DFT results

Calculations on silicon zirconium boron oxide glass (Zr/(Si+Zr+B) = 0.24, B/(Si+Zr+B) = 0.07) with r²SCAN+rVV10 (remark: a learned potential made the glass; the cells have voids; this method failed its lab check; its conductivities tend to be low) yield an Allen–Feldman thermal conductivity κ_AF at T = 600 K of 0.845 W/m·K. Calculations on Si:H glass (34 at.% H, mass density 2.067 g cm⁻³) with r²SCAN+rVV10 (remark: a learned potential made the glass; this method failed its lab check; its conductivities tend to be low) yield an Allen–Feldman thermal conductivity κ_AF at T = 600 K of 0.578 W/m·K. Calculations on Si-Se-Ge-Te glass (26 at.% Se, 16 at.% Ge and 14 at.% Te, balance Si) with r²SCAN+rVV10 (remark: a learned potential made the glass; this method failed its lab check; its conductivities tend to be low) yield an Allen–Feldman thermal conductivity κ_AF at T = 100 K of 0.166 W/m·K, an Allen–Feldman thermal conductivity κ_AF at T = 150 K of 0.184 W/m·K, an Allen–Feldman thermal conductivity κ_AF at T = 200 K of 0.194 W/m·K, an Allen–Feldman thermal conductivity κ_AF at T = 250 K of 0.199 W/m·K, an Allen–Feldman thermal conductivity κ_AF at T = 400 K of 0.206 W/m·K and an Allen–Feldman thermal conductivity κ_AF at T = 500 K of 0.208 W/m·K. Calculations on SbS glass (atomic ratio Sb:S = 60:40) with r²SCAN+rVV10 (remark: a learned potential made the glass; this method failed its lab check; its conductivities tend to be low) yield an Allen–Feldman thermal conductivity κ_AF at T = 600 K of 0.179 W/m·K. With r²SCAN+rVV10, we obtain for aluminum titanium oxide glass (Al0.87Ti0.13O1.565) (remark: a learned potential made the glass; this method failed its lab check; its conductivities tend to be low) an Allen–Feldman thermal conductivity κ_AF at T = 100 K of 0.560 W/m·K, an Allen–Feldman thermal conductivity κ_AF at T = 150 K of 0.891 W/m·K, an Allen–Feldman thermal conductivity κ_AF at T = 200 K of 1.15 W/m·K, an Allen–Feldman thermal conductivity κ_AF at T = 250 K of 1.34 W/m·K, an Allen–Feldman thermal conductivity κ_AF at T = 400 K of 1.66 W/m·K and an Allen–Feldman thermal conductivity κ_AF at T = 500 K of 1.76 W/m·K. Calculations on S-As glass (27 at.% As, balance S) with r²SCAN+rVV10 (remark: a learned potential made the glass; this method failed its lab check; its conductivities tend to be low) yield an Allen–Feldman thermal conductivity κ_AF at T = 600 K of 0.179 W/m·K. With r²SCAN+rVV10, we obtain for amorphous Bi63Pb37 oxide (remark: a learned potential made the glass; this method failed its lab check; its conductivities tend to be low) an Allen–Feldman thermal conductivity κ_AF at T = 600 K of 0.432 W/m·K. With r²SCAN+rVV10, we obtain for silicon hafnium aluminum oxide glass (Hf/(Si+Hf+Al) = 0.36, Al/(Si+Hf+Al) = 0.25) (remark: a learned potential made the glass; this method failed its lab check; its conductivities tend to be low) an Allen–Feldman thermal conductivity κ_AF at T = 100 K of 0.329 W/m·K, an Allen–Feldman thermal conductivity κ_AF at T = 150 K of 0.459 W/m·K, an Allen–Feldman thermal conductivity κ_AF at T = 200 K of 0.554 W/m·K, an Allen–Feldman thermal conductivity κ_AF at T = 250 K of 0.626 W/m·K, an Allen–Feldman thermal conductivity κ_AF at T = 400 K of 0.753 W/m·K and an Allen–Feldman thermal conductivity κ_AF at T = 500 K of 0.798 W/m·K. Calculations on ITO glass (Sn:In = 51:49) with r²SCAN+rVV10 (remark: a learned potential made the glass; this method failed its lab check; its conductivities tend to be low) yield an Allen–Feldman thermal conductivity κ_AF at T = 100 K of 0.438 W/m·K, an Allen–Feldman thermal conductivity κ_AF at T = 150 K of 0.579 W/m·K, an Allen–Feldman thermal conductivity κ_AF at T = 200 K of 0.677 W/m·K, an Allen–Feldman thermal conductivity κ_AF at T = 250 K of 0.746 W/m·K, an Allen–Feldman thermal conductivity κ_AF at T = 400 K of 0.854 W/m·K and an Allen–Feldman thermal conductivity κ_AF at T = 500 K of 0.886 W/m·K. Calculations on aluminum silicon boron oxide glass (Si/(Al+Si+B) = 0.26, B/(Al+Si+B) = 0.19) with r²SCAN+rVV10 (remark: a learned potential made the glass; this method failed its lab check; its conductivities tend to be low) yield an Allen–Feldman thermal conductivity κ_AF at T = 600 K of 1.23 W/m·K. Calculations on niobium tantalum oxide glass (Nb0.51Ta0.49O2.5) with r²SCAN+rVV10 (remark: a learned potential made the glass; this method failed its lab check; its conductivities tend to be low) yield an Allen–Feldman thermal conductivity κ_AF at T = 100 K of 0.362 W/m·K, an Allen–Feldman thermal conductivity κ_AF at T = 150 K of 0.489 W/m·K, an Allen–Feldman thermal conductivity κ_AF at T = 200 K of 0.578 W/m·K, an Allen–Feldman thermal conductivity κ_AF at T = 250 K of 0.642 W/m·K, an Allen–Feldman thermal conductivity κ_AF at T = 400 K of 0.750 W/m·K and an Allen–Feldman thermal conductivity κ_AF at T = 500 K of 0.785 W/m·K. With r²SCAN+rVV10, we obtain for silicon lanthanum aluminum oxide glass (La/(Si+La+Al) = 0.36, Al/(Si+La+Al) = 0.08) (remark: a learned potential made the glass; this method failed its lab check; its conductivities tend to be low) an Allen–Feldman thermal conductivity κ_AF at T = 100 K of 0.354 W/m·K, an Allen–Feldman thermal conductivity κ_AF at T = 150 K of 0.470 W/m·K, an Allen–Feldman thermal conductivity κ_AF at T = 200 K of 0.550 W/m·K, an Allen–Feldman thermal conductivity κ_AF at T = 250 K of 0.608 W/m·K, an Allen–Feldman thermal conductivity κ_AF at T = 400 K of 0.708 W/m·K and an Allen–Feldman thermal conductivity κ_AF at T = 500 K of 0.744 W/m·K. Calculations on Ge-Se-As glass (34 at.% Se and 28 at.% As, balance Ge) with r²SCAN+rVV10 (remark: a learned potential made the glass; this method failed its lab check; its conductivities tend to be low) yield an Allen–Feldman thermal conductivity κ_AF at T = 100 K of 0.178 W/m·K, an Allen–Feldman thermal conductivity κ_AF at T = 150 K of 0.191 W/m·K, an Allen–Feldman thermal conductivity κ_AF at T = 200 K of 0.197 W/m·K, an Allen–Feldman thermal conductivity κ_AF at T = 250 K of 0.200 W/m·K, an Allen–Feldman thermal conductivity κ_AF at T = 400 K of 0.203 W/m·K and an Allen–Feldman thermal conductivity κ_AF at T = 500 K of 0.204 W/m·K.